Simulation summary

Task: estimate the r2SCAN+rVV10 result for K₂TiS₃ (space group C2/c, #15).
Answer: K root mean square displacement (1D RMSD) at 0 K 0.069 angstrom, Ti root mean square displacement (1D RMSD) at 0 K 0.048 angstrom and S root mean square displacement (1D RMSD) at 0 K 0.065 angstrom